{"formula": "Ca2LaSe3", "sg": "Immm", "xc": "PET-OMAD-S (machine-learned potential)", "unit-cell volume [Å³]": 311.4, "number of atoms in the cell": 12}
{"formula": "ScNb3O6", "sg": "#182", "xc": "r2SCAN", "cell volume [Å³]": 237.6, "number of formula units Z": 2}
{"formula": "ScFeO3", "sg": "#62", "xc": "r2SCAN", "unit-cell volume (20 atoms) [Å³]": 206.9}
{"formula": "La3Ru2Sn3", "sg": "#12", "xc": "PBEsol", "unit-cell volume (16 atoms) [Å³]": 400.4}
{"formula": "Zr2Co3NiSi4", "sg": "P-4m2", "xc": "LDA", "unit cell volume (Z = 1) [Å³]": 128.9}
{"formula": "SrPtZn", "sg": "P-62m", "xc": "PET-OMat-S (machine-learned potential)", "volume of the conventional unit cell [Å³]": 203.1, "number of atoms in the cell": 9, "volume per atom [Å³]": 22.57}
{"formula": "Al2CO", "sg": "#187", "xc": "r2SCAN", "conventional cell volume [Å³]": 41.60, "number of atoms in the cell": 4}
{"formula": "tetragonal CaTiO3 perovskite", "xc": "PET-MAD-S 1.6 (machine-learned potential)", "cell volume V [Å³]": 223.5, "number of atoms in the cell": 20, "volume per atom [Å³]": 11.17}